Simulation summary

| compound | symmetry | case | method | remark | result |
|---|---|---|---|---|---|
| monoclinic Na2LiCeCl6 | P21/c | - | r²SCAN+U | - | convex hull distance ΔE_hull 48 meV/atom; volumetric mass density 2.73 g/cc |
| monoclinic AgPb2ClBr4 | C2/m | bismuth-on-lead substitution (Bi_{Pb}), 1 in 6 | HSE06 | doubtful: it includes the strain energy of another functional's geometry | ΔE_sub 1.53 eV |
| monoclinic Sn3Se5 | C2/m | - | r²SCAN+rVV10 | - | net spin moment 0.00 μB/atom |
| tetragonal Sr8Fe8O23 | I4/mmm | - | HSE06 | - | computed band gap E_g 0.00 eV |
| monoclinic BiAu3O6 | C2/m | - | r²SCAN with spin–orbit coupling | - | spin splitting of the valence band 0.00 meV; k-linear spin-splitting coefficient of the valence band 0.00 eV Å; conduction-band spin splitting 0.00 meV; linear spin-splitting coefficient of the conduction band 0.00 eV Å |
| AgNi2AlO4 | I-42m | +2.4% biaxial strain in the (110) plane | r2SCAN | - | highest spin moment of any atom 1.633 Bohr magnetons; direction-averaged in-plane stress σ_ip (positive for tension) -0.794 GPa |
| tetragonal ZrCd | P4/nmm | - | r2SCAN | - | imaginary part of the dielectric constant due to interband transitions at 0.5 eV 42; imaginary part of the dielectric constant due to interband transitions at 0.75 eV 41; imaginary part of the dielectric constant due to interband transitions at 1 eV 37; imaginary part of the dielectric constant due to interband transitions at 1.25 eV 29; imaginary part of the dielectric constant due to interband transitions at 1.5 eV 26; imaginary part of the dielectric constant due to interband transitions at 2 eV 24 |
| orthorhombic Ta4W3Ru | Pmmm | 99Ru Mössbauer spectrum | r2SCAN | - | Ru isomer shift relative to Ru metal 0.00 mm/s; Ru quadrupole interaction eQV_zz 0.60 mm/s; Ru-site V_zz 7.69 ×10²¹ V/m²; asymmetry parameter of the electric field gradient at Ru 0.17 |
| tetragonal tungstia (WO3) | P-421m | sulfur-on-oxygen substitution (S_{O}), site 4e at 0.24 0.74 0.51 | r²SCAN with HSE06 band edges | further charges may be stable; The perfect crystal gains by a distortion that a defect or a carrier set off in another calculation, so it is probably unstable at 0 K, and these numbers are for the undistorted form | full width at half maximum of the emission band at room temperature for hole capture at charge 0 0.61 eV |
| triclinic C22H24La2O16 | P-1 | - | r²SCAN+rVV10 | - | bulk modulus 19 GPa |
| Nb2Cu | P63/mmc | at 5 GPa | LDA | - | mean density of states in a window of roughly ±0.2 eV centred on E_F 0.851 states/eV per atom |
| rhombohedral In4GaTe3Se2 | R-3m | (11-20) face, 8.4 Å film | HSE06 | - | computed band gap E_g 0.00 eV |